DFT results

CoMn2Mo6Ni3 (space group P4mm) was studied in DFT-PBEsol (remark: doubtful; another spin order may be lower), where its net magnetic moment equals 3.38 μB/formula unit. Fe3Ni3Se8 (space group C2/m) was studied in optB88-vdW (remark: another spin order may be lower), where its net magnetic moment equals 2.33 μB/formula unit. Within DFT-PBEsol, Nb4MnFe5Al2 (space group Amm2) (remark: another spin order may be lower) is found to have a net magnetic moment of 8.22 μB/formula unit. AgCO3 (space group Ama2) was studied in rev-vdW-DF2, where its net magnetic moment equals 0.00 μB/formula unit. Within r²SCAN+U, CoCuO7P2 (space group P1) is found to have a net magnetic moment of 0.00 μB/formula unit. Ba3Be2O8Sr3 (space group R32) was studied in DFT-r2SCAN, where its net magnetic moment equals 0.00 μB/formula unit. Fe2GaInO5 (space group C2/c) was studied in DFT-r2SCAN (remark: another spin order may be lower), where its net magnetic moment equals 8.13 μB/formula unit. PaPuMoO6 (space group P-31c) was studied in r²SCAN+U, where its net magnetic moment equals 7.00 μB/formula unit. BaOTeZn (space group P3m1) was studied in DFT-r2SCAN, where its net magnetic moment equals 0.00 μB/formula unit. GdInPt4 (space group F-43m) was studied in DFT-r2SCAN, where its net magnetic moment equals 7.10 μB/formula unit. Ag4F10Pa (space group I4/m) was studied in DFT-r2SCAN, where its net magnetic moment equals 1.00 μB/formula unit. Within AM05, CoLaPt3Rh (space group Imma) (remark: not the ground state) is found to have a net magnetic moment of 1.70 μB/formula unit.